Simulation summary

r2SCAN and r2SCAN+rVV10 predicts that dehydroxylated pyrophyllite (Al₂Si₄O₁₁) (P1̄) has a high-frequency dielectric constant ε_∞ of 2.37, an ionic dielectric constant ε_ion of 2.47, a real part of the refractive index of 1.54, an optical birefringence of 0.027, a sub-gap reflectivity R of 0.045 and an electronic contribution to the polarizability of 16.2 Å³ per formula unit. r2SCAN+rVV10 gives amorphous Si₀.₉₄La₀.₀₆OxNy (N/(N+O) = 0.35) (remark: a learned potential made the glass) an average Born effective charge of La of 3.84 e, an average Born effective charge of N of -2.11 e, an average Born effective charge of O of -1.81 e and an average Born effective charge of Si of 3.19 e. r2SCAN predicts that CoCu (R3̄m) has a volume of 11.1 Å³ per atom. HSE06 predicts that TlPbRhF₆ (P3̄1c) has a theoretical direct band gap of 3.89 eV, a theoretical band gap with SOC of 3.74 eV and a theoretical direct gap E_g,dir with spin-orbit coupling included of 3.77 eV. r2SCAN predicts that MoNi₃ (Pm3̄n) has an a-axis length of 4.547 Å. r2SCAN+rVV10 gives amorphous As₁₇Ge₁₆Se₆₇ (remark: a learned potential made the glass; this method failed its lab check; its conductivities tend to be low) a 600 K thermal conductivity by the Allen-Feldman (AF) method of 0.144 W/(m·K). r2SCAN+U+rVV10 predicts that FeOCl (iron(III) oxychloride) (Pmmn) has a ΔE_f of -1.42 eV per atom. In the lab, it shows a formation enthalpy of -97.65 kcal/mol (298 K). r2SCAN+rVV10 gives Pnma YScO3(100) on I4/m Ga2Te5(101) a work per unit area to separate the interface into two free surfaces of 0.87 J/m², a minimum interfacial distance of 1.86 Å and an interface dipole barrier of -0.89 eV. r2SCAN with spin–orbit coupling gives holes in Ga(IO3)3 (P63) (remark: The holes are so heavy that they may hop rather than move in bands, which the calculation assumes) a thermoelectric power at 600 K and a carrier density of 1e+18 cm⁻³ of 840 μV/K, a thermoelectric power at 600 K and a carrier density of 1e+19 cm⁻³ of 642 μV/K, a thermoelectric power at 600 K and a carrier density of 1e+20 cm⁻³ of 443 μV/K and a thermoelectric power at 600 K and a carrier density of 1e+21 cm⁻³ of 245 μV/K. MS-B86bl predicts that ZrGa2-type TiAl₂ ((100) biaxial strain, ε = -3%) has a theoretical band gap of 0.00 eV. r2SCAN predicts that AgAu4Zn10 (R-3m) has an Ag 4d PDOS at E_F (states/eV/Ag atom) of 0.031, an Au 5d PDOS at E_F (states/eV/Au atom) of 0.048 and a Zn 3d PDOS at E_F (states/eV/Zn atom) of 0.005. r2SCAN gives AuIn₂S (R3̄m) a bandwidth of hyperbolic dispersion of 0.00 eV and a mean ε2 over 800–2500 nm (interband only, no Drude term) of 31. r2SCAN predicts that La2AuSn (Amm2) has a bulk modulus B_0 of 60 GPa. r2SCAN gives Co₅Zn₂GeB₂ (P4/mbm) a magnitude of C_Q(Ge) of 35.9 MHz, a Ge NQR frequency ν_NQR (highest line) of 5.98 MHz, a V_zz(B) of 0.34 ×10²¹ V/m², an EFG asymmetry parameter η at the B site of 0.90, a magnitude of C_Q(B) of 0.332 MHz and a B NQR frequency ν_NQR (highest line) of 0.187 MHz. MACE-MPA-0 (machine-learned potential) gives the (100) surface of SnGeTe2 (Fdd2) (6.5 Å film) an E_surf of 0.35 J/m². r2SCAN predicts that a (100) slab of Y₃In₅O₁₂ (Ia3̄d) (remark: may be polar) has an E_surf of 1.36 J/m².